formula	space group	system	theory	remark	result
rhombohedral barium nickel platinum phosphide (Ba2NiPt6P)	R-3m	-	r2SCAN meta-GGA	-	site-resolved magnetic moment (Ni) 0.83 μ_B; site-resolved magnetic moment (Pt) 0.05 μ_B
cubic MnNi6Zn intermetallic	Fm-3m	-	r2SCAN meta-GGA	-	formation energy per atom -0.1 eV per atom
rhombohedral ordered Sn0.6Si0.4	R-3m	(0001) biaxial strain, ε = +1%	r2SCAN meta-GGA	-	out-of-plane strain ε_⊥ for the (0001) orientation -0.422 %
rhombohedral cesium lutetium sulfide (CsLuS2)	R-3m	electrons	HSE06+SOC	-	Seebeck coefficient S at T = 900 K and doping concentration 1e+18 cm⁻³ -646 uV/K; Seebeck coefficient S at T = 900 K and doping concentration 1e+19 cm⁻³ -448 uV/K; Seebeck coefficient S at T = 900 K and doping concentration 1e+20 cm⁻³ -254 uV/K; Seebeck coefficient S at T = 900 K and doping concentration 1e+21 cm⁻³ -95 uV/K
monoclinic Ga4NP2As	Pm	C_N, sublattice concentration 1/4	HSE06 hybrid DFT	doubtful: it includes the strain energy of another functional's geometry	ΔE_sub 1.6 eV
Al2SiSe	I-42d	holes	HSE06+SOC	-	Seebeck coefficient S at T = 900 K and doping concentration 1e+18 cm⁻³ 762 uV/K; Seebeck coefficient S at T = 900 K and doping concentration 1e+19 cm⁻³ 564 uV/K; Seebeck coefficient S at T = 900 K and doping concentration 1e+20 cm⁻³ 367 uV/K; Seebeck coefficient S at T = 900 K and doping concentration 1e+21 cm⁻³ 177 uV/K
Y2PtAg	Amm2	-	r2SCAN meta-GGA	-	bulk modulus B 89 GPa
orthorhombic titanium oxide (Ti3O4)	Fmm2	-	r2SCAN+U	-	CBM effective mass 0.66 m0